{"formula": "WO2(100)–Pb(111) interface", "xc": "r2SCAN+rVV10", "separation work [J m-2]": 0.78, "min(W_sep, 2γ_metal) [J m-2]": 0.78, "equilibrium contact angle [°]": 48, "interface distance d_int [Å]": 2.32}
{"formula": "fcc Co(100)/ScGe2(010) interface", "xc": "r2SCAN+rVV10", "ideal work of separation (W_sep) [J m-2]": 3.70, "minimum atom–atom distance between film and substrate [Å]": 2.36, "contact potential [eV]": -0.59}
{"formula": "InGaAs2(112) [zincblende (110)]/rhombohedral MoS2(0001) interface", "xc": "r2SCAN+rVV10", "ideal work of separation (W_sep) [J m-2]": 0.25, "minimum atom–atom distance between film and substrate [Å]": 3.28, "interface dipole [eV]": -0.13}
{"formula": "ZrSe2(0001)/MgAl2Se4(0001) interface", "xc": "r2SCAN+rVV10", "ideal work of separation (W_sep) [J m-2]": 0.271, "minimum atom–atom distance between film and substrate [Å]": 3.87, "interface dipole [eV]": 0.200}
{"formula": "zinc-blende BN(110)/HfS2(0001) interface", "xc": "r2SCAN+rVV10", "ideal work of separation (W_sep) [J m-2]": 0.30, "minimum atom–atom distance between film and substrate [Å]": 3.22, "interface dipole [eV]": -0.07}
{"formula": "BiTaO4(010)/InGaN2(010) [wurtzite (10-10)] interface", "xc": "r2SCAN+rVV10", "ideal work of separation (W_sep) [J m-2]": 1.21, "minimum atom–atom distance between film and substrate [Å]": 2.21, "interface dipole [eV]": -1.52}
{"formula": "Ibam Ba2ZnSb2(010) on I4/mmm Ca4P2O(001)", "xc": "r2SCAN+rVV10", "ideal work of separation (W_sep) [J m-2]": 0.55, "minimum atom–atom distance between film and substrate [Å]": 3.27, "interface dipole [eV]": -0.06}
{"formula": "LaPt2(110)/MgTe2(110) interface", "xc": "r2SCAN+rVV10", "remark": "this method failed a lab check: work of separation", "ideal work of separation (W_sep) [J m-2]": 2.13}